SrTeSe2 (Pm, #6), hole-type charge carriers / HSE06 + SOC / thermopower at 900 K for a doping level of 1e+18 cm⁻³ 329 μV K⁻¹ / thermopower at 900 K for a doping level of 1e+19 cm⁻³ 423 μV K⁻¹ / thermopower at 900 K for a doping level of 1e+20 cm⁻³ 242 μV K⁻¹ / thermopower at 900 K for a doping level of 1e+21 cm⁻³ 97 μV K⁻¹
Mg5ZnO6 (C2/m, #12), hole-type charge carriers / HSE06 + SOC / thermopower at 900 K for a doping level of 1e+18 cm⁻³ 792 μV K⁻¹ / thermopower at 900 K for a doping level of 1e+19 cm⁻³ 594 μV K⁻¹ / thermopower at 900 K for a doping level of 1e+20 cm⁻³ 398 μV K⁻¹ / thermopower at 900 K for a doping level of 1e+21 cm⁻³ 222 μV K⁻¹
eitelite Na2Mg(CO3)2, negative charge carriers (e⁻) / HSE06 + SOC / thermopower at 900 K for a doping level of 1e+18 cm⁻³ -659 μV K⁻¹ / thermopower at 900 K for a doping level of 1e+19 cm⁻³ -461 μV K⁻¹ / thermopower at 900 K for a doping level of 1e+20 cm⁻³ -267 μV K⁻¹ / thermopower at 900 K for a doping level of 1e+21 cm⁻³ -102 μV K⁻¹
ZnSnTeO6 (P321, #150), hole-type charge carriers / HSE06 + SOC / thermopower at 900 K for a doping level of 1e+18 cm⁻³ 859 μV K⁻¹ / thermopower at 900 K for a doping level of 1e+19 cm⁻³ 661 μV K⁻¹ / thermopower at 900 K for a doping level of 1e+20 cm⁻³ 463 μV K⁻¹ / thermopower at 900 K for a doping level of 1e+21 cm⁻³ 266 μV K⁻¹
BaSrMgP2 (Cmc21), electrons / r2SCAN + SOC / thermopower at 900 K for a doping level of 1e+18 cm⁻³ -558 μV K⁻¹ / thermopower at 900 K for a doping level of 1e+19 cm⁻³ -362 μV K⁻¹ / thermopower at 900 K for a doping level of 1e+20 cm⁻³ -183 μV K⁻¹ / thermopower at 900 K for a doping level of 1e+21 cm⁻³ -90 μV K⁻¹
Sr4HfTi3O12 (Cmmm, #65), hole-type charge carriers / HSE06 + SOC / thermopower at 900 K for a doping level of 1e+18 cm⁻³ 839 μV K⁻¹ / thermopower at 900 K for a doping level of 1e+19 cm⁻³ 641 μV K⁻¹ / thermopower at 900 K for a doping level of 1e+20 cm⁻³ 443 μV K⁻¹ / thermopower at 900 K for a doping level of 1e+21 cm⁻³ 246 μV K⁻¹
CaBi6V4O20 (P-1), electrons / HSE06 + SOC (remark: The electrons are so heavy that they may hop rather than move in bands, which the calculation assumes) / thermopower at 900 K for a doping level of 1e+18 cm⁻³ -769 μV K⁻¹ / thermopower at 900 K for a doping level of 1e+19 cm⁻³ -570 μV K⁻¹ / thermopower at 900 K for a doping level of 1e+20 cm⁻³ -372 μV K⁻¹ / thermopower at 900 K for a doping level of 1e+21 cm⁻³ -174 μV K⁻¹
CsMgI3 (cesium magnesium iodide) (P63/mmc, #194), hole-type charge carriers / HSE06 + SOC / thermopower at 900 K for a doping level of 1e+18 cm⁻³ 775 μV K⁻¹ / thermopower at 900 K for a doping level of 1e+19 cm⁻³ 577 μV K⁻¹ / thermopower at 900 K for a doping level of 1e+20 cm⁻³ 380 μV K⁻¹ / thermopower at 900 K for a doping level of 1e+21 cm⁻³ 192 μV K⁻¹
B1 titanium carbide, negative charge carriers (e⁻) / HSE06 + SOC / thermopower at 900 K for a doping level of 1e+18 cm⁻³ -9 μV K⁻¹ / thermopower at 900 K for a doping level of 1e+19 cm⁻³ -9 μV K⁻¹ / thermopower at 900 K for a doping level of 1e+20 cm⁻³ -9 μV K⁻¹ / thermopower at 900 K for a doping level of 1e+21 cm⁻³ -10 μV K⁻¹
Li3VO4·6H2O (R3, #146), negative charge carriers (e⁻) / HSE06 + SOC (remark: The electrons are so heavy that they may hop rather than move in bands, which the calculation assumes) / thermopower at 900 K for a doping level of 1e+18 cm⁻³ -830 μV K⁻¹ / thermopower at 900 K for a doping level of 1e+19 cm⁻³ -631 μV K⁻¹ / thermopower at 900 K for a doping level of 1e+20 cm⁻³ -432 μV K⁻¹ / thermopower at 900 K for a doping level of 1e+21 cm⁻³ -230 μV K⁻¹
C6H4N10S2Zn (C2/c, #15), negative charge carriers (e⁻) / HSE06 + SOC / thermopower at 900 K for a doping level of 1e+18 cm⁻³ -718 μV K⁻¹ / thermopower at 900 K for a doping level of 1e+19 cm⁻³ -520 μV K⁻¹ / thermopower at 900 K for a doping level of 1e+20 cm⁻³ -321 μV K⁻¹ / thermopower at 900 K for a doping level of 1e+21 cm⁻³ -120 μV K⁻¹
SbSiSe3 (R-3, #148), hole-type charge carriers / r2SCAN + SOC (remark: The undoped crystal's own electrons and holes change the coefficient by 10 μV/K or more up to 10¹⁹ per cm³ at 900 K, and the second set's often at heavier doping and lower temperature too. Those values hang on the gap, and on giving electrons and holes the same relaxation time. r2SCAN usually makes a gap too narrow. HSE06 gives these bands a gap of 0.89 eV) / thermopower at 900 K for a doping level of 1e+18 cm⁻³ 201 μV K⁻¹ / thermopower at 900 K for a doping level of 1e+19 cm⁻³ 415 μV K⁻¹ / thermopower at 900 K for a doping level of 1e+20 cm⁻³ 237 μV K⁻¹ / thermopower at 900 K for a doping level of 1e+21 cm⁻³ 92 μV K⁻¹
BaCaTe4 (P4/nbm, #125), negative charge carriers (e⁻) / r2SCAN + SOC (remark: The undoped crystal's own electrons and holes change the coefficient by 10 μV/K or more up to 10¹⁹ per cm³ at 600 K and up to 10²⁰ at 900 K, and the second set's often at heavier doping and lower temperature too. Those values hang on the gap, and on giving electrons and holes the same relaxation time. r2SCAN usually makes a gap too narrow. HSE06 gives these bands a gap of 0.80 eV) / thermopower at 900 K for a doping level of 1e+18 cm⁻³ -43 μV K⁻¹ / thermopower at 900 K for a doping level of 1e+19 cm⁻³ -208 μV K⁻¹ / thermopower at 900 K for a doping level of 1e+20 cm⁻³ -370 μV K⁻¹ / thermopower at 900 K for a doping level of 1e+21 cm⁻³ -192 μV K⁻¹
anti-Ruddlesden-Popper Ba4Sb2O (I4/mmm), electrons / r2SCAN + SOC (remark: The undoped crystal's own electrons and holes change the coefficient by 10 μV/K or more up to 10¹⁸ per cm³ at 900 K, and the second set's often at heavier doping and lower temperature too. Those values hang on the gap, and on giving electrons and holes the same relaxation time. r2SCAN usually makes a gap too narrow. HSE06 gives these bands a gap of 0.95 eV) / thermopower at 900 K for a doping level of 1e+18 cm⁻³ -423 μV K⁻¹ / thermopower at 900 K for a doping level of 1e+19 cm⁻³ -297 μV K⁻¹ / thermopower at 900 K for a doping level of 1e+20 cm⁻³ -136 μV K⁻¹
SnIrS (P21/c, #14), hole-type charge carriers / HSE06 + SOC / thermopower at 900 K for a doping level of 1e+18 cm⁻³ 281 μV K⁻¹ / thermopower at 900 K for a doping level of 1e+19 cm⁻³ 364 μV K⁻¹ / thermopower at 900 K for a doping level of 1e+20 cm⁻³ 193 μV K⁻¹ / thermopower at 900 K for a doping level of 1e+21 cm⁻³ 84 μV K⁻¹
Cd4SeS3 (R3m), holes / r2SCAN + SOC / thermopower at 900 K for a doping level of 1e+18 cm⁻³ 613 μV K⁻¹ / thermopower at 900 K for a doping level of 1e+19 cm⁻³ 423 μV K⁻¹ / thermopower at 900 K for a doping level of 1e+20 cm⁻³ 238 μV K⁻¹ / thermopower at 900 K for a doping level of 1e+21 cm⁻³ 107 μV K⁻¹